{"formula": "Ba4Au2O7", "sg": "P21/c", "xc": "r2SCAN+U", "ρ [g/cm3]": 7.68, "signed distance to the hull of all other phases (positive above) [meV atom⁻¹]": 8}
{"formula": "Ag3SbO4", "sg": "P4122", "xc": "r2SCAN meta-GGA", "ρ [g/cm3]": 7.58, "signed distance to the hull of all other phases (positive above) [meV atom⁻¹]": 6, "crystal binding energy relative to isolated atoms [eV per atom]": 3.59}
{"formula": "rhombohedral germanium(II) selenide", "sg": "R3m, rhombohedral", "case": "non-spin-polarized", "xc": "r2SCAN+rVV10", "ρ [g/cm3]": 5.49, "crystal binding energy relative to isolated atoms [eV per atom]": 3.57, "observed": "GeSe (Pnma): density 5.6 g/cm³, cohesive energy 642 kJ/mol (heats of formation)"}
{"formula": "CdHgTe₂", "sg": "R3m, rhombohedral", "xc": "vdW-DF3-opt2", "ρ [g/cm3]": 6.68, "signed distance to the hull of all other phases (positive above) [meV atom⁻¹]": 3, "density of states at the Fermi level [per eV per atom]": 0.00}